DFT results

When ClLaO<sub>2</sub>Pd in Pnma, #62 is calculated with r2SCAN meta-GGA, the volume per atom is 17.7 A^3/atom. We ran DFT (PBEsol) on LiPd<sub>2</sub>Sr<sub>2</sub> in Immm, #71 and found that its smallest principal value of the phonon-limited resistivity tensor at room temperature is 7.51 micro-ohm cm, its maximum-to-minimum directional resistivity ratio is 1.96, its electron-phonon resistivity at 77 K in the Ziman approximation is 2.22 micro-ohm cm, its temperature coefficient of resistivity (TCR) due to electron-phonon scattering at room temperature is 0.351 % per K, its τ<sub>Drude</sub>(300 K) is 24.1 fs and its Drude plasma frequency ω<sub>p</sub> from PBEsol is 4.29 eV. We ran r2SCAN meta-GGA on B4 MgSe and found that its volume per atom is 26.2 A^3/atom. We ran PBE+D3(BJ) on a sheet of LiAuI4 in P21/c (1 layer) and found that its computed direct band gap is 0.950 eV. We ran PBEsol, Reuss's bound at 300 K on Zr3IrTe3 in P63/m and found that its Reuss lower bound on the bulk modulus at room temperature from GGA-PBEsol is 39.6 GPa. When Cs<sub>2</sub>F<sub>6</sub>LiTl in Fm-3m, #225 is calculated with HSE06 hybrid DFT, the net magnetic moment μ is 0.00 μB/atom. We ran r²SCAN+rVV10 on Hg<sub>2</sub>O<sub>4</sub>U in R-3m, #166 and found that its rigidity modulus is 12 GPa. We ran PBE+D3(BJ) on N<sub>2</sub>SiZn in R3m, #160 (+0.75% biaxial strain in the (0001) plane) and found that its bulk modulus B<sub>0</sub> is 171 GPa. When Pt<sub>2</sub>RbSb<sub>2</sub> in I4/mmm, #139 is calculated with r²SCAN+rVV10, the mass per unit volume is 8.87 g cm⁻³, the energy above the convex hull of competing phases is 75 meV per atom, the E<sub>coh</sub> is 4.18 eV/atom and the density of states at the Fermi level is 0.46 per eV per atom. Experiment gives NiO (R-3m) an ordered moment of 2 μB (rhombohedral, for Ni, neutron diffraction). When NiO in R-3m, #166 is calculated with DFT (PBEsol), the maximum local spin moment is 1.266 Bohr magnetons. We ran MACE-MPA-0 (machine-learned potential) on Al<sub>4</sub>Sr in I4/mmm, #139 (on the lattice of SrGa4) and found that its lowest q = 0 optical phonon frequency ν<sub>opt</sub> (minus sign if imaginary) is 53.46 cm^-1. When F<sub>4</sub>Na<sub>2</sub>Zn in Fd-3m, #227 is calculated with HSE06 hybrid DFT, the computed band gap E<sub>g</sub> is 7.23 eV.